DFT results

YSc3AlN5 in Imm2 by MACE-MPA-0 (machine-learned potential) → volume of the unit cell 232.6 Å³, number of formula units Z 2
Ti-Co-Ni compound Ti₄Co₇Ni in #10 by PET-OMat-S (machine-learned potential) → volume of the unit cell 147.3 Å³, number of atoms in the cell 12
lithium vanadium chloride LiVCl₃ in #182 by PBE+U → volume of the unit cell (10 atoms) 211.2 Å³
Al₃P₂As in #115 by PBEsol → volume of the unit cell 254.6 Å³, number of atoms in the cell 12
fluorite-type CoSi₂ in #225 by PBEsol → volume of the unit cell (Z = 4) 149.9 Å³
Ti₂IrNiCu₂Al₂ in #115 by r²SCAN → volume of the unit cell 107.4 Å³, number of formula units Z 1
Mo-W-Pt compound Mo₃WPt₄ in #42 by PBEsol → volume of the unit cell 477.3 Å³, number of atoms in the cell 32, volume per atom 14.92 Å³
CuInSiS₄ in #82 by PET-OMAD-S+D3(BJ) (machine-learned potential) → volume of the unit cell (Z = 2) 283.2 Å³
barium strontium calcium selenide Ba₂SrCaSe₄ in #10 by WC → volume of the unit cell 251.1 Å³, number of formula units Z 1
Y-Co-Ag-Au compound Y₆Co₄AgAu in #139 by PBEsol → volume of the unit cell (Z = 2) 466.4 Å³
Ti-Co-Al compound Ti₂CoAl in #139 by PBEsol → volume of the unit cell 224.1 Å³, number of formula units Z 4, volume per atom 14.00 Å³
CsCl-type PdIn by PET-MAD-S 1.6 (machine-learned potential) → volume of the unit cell (Z = 1) 35.11 Å³
Ti-Nb-Al compound Ti₂NbAl₉ in #164 by BEEF-vdW → volume of the unit cell 189.1 Å³, number of atoms in the cell 12
Hf2Co2In in Cmmm by r²SCAN → volume of the unit cell 174.2 Å³, number of formula units Z 2, volume per atom 17.42 Å³
Ba-Sr compound Ba₇Sr in #225 by PET-OMAD-S (machine-learned potential) → volume of the unit cell (32 atoms) 1852 Å³
Cu-In-Ga compound Cu₂InGa in #123 by r²SCAN → volume of the unit cell 61.30 Å³, number of atoms in the cell 4
CdZn3Te4 in Pm by revPBE+D3 → volume of the unit cell (8 atoms) 245.1 Å³, volume per atom 30.63 Å³
vanadium molybdenum phosphide VMoP₂ in #164 by PET-MAD-S 1.6 (machine-learned potential) → volume of the unit cell (Z = 1) 55.32 Å³, volume per atom 13.83 Å³
lanthanum lead tin oxide La₂PbSnO₆ in #148 by MACE-MPA-0+D3(BJ) (machine-learned potential) → volume of the unit cell (hexagonal axes, Z = 3) 486.5 Å³
Ag₄TeSe in #15 by r²SCAN → volume of the unit cell 533.8 Å³, number of formula units Z 4, volume per atom 22.24 Å³
scandium iridium boride Sc₂Ir₅B₃ in #127 by r²SCAN → volume of the unit cell 248.8 Å³, number of formula units Z 2
lithium barium arsenide LiBa₂As in #194 by PBE → volume of the unit cell 309.3 Å³, number of atoms in the cell 8, volume per atom 38.66 Å³
Mg-Cd-Cu-Sn compound MgCdCu₃Sn in #186 by PBEsol → volume of the unit cell (Z = 2) 191.2 Å³, volume per atom 15.93 Å³
Sr₂SeTe in #166 by r²SCAN → volume of the unit cell (hexagonal axes) 409.9 Å³, number of formula units Z 3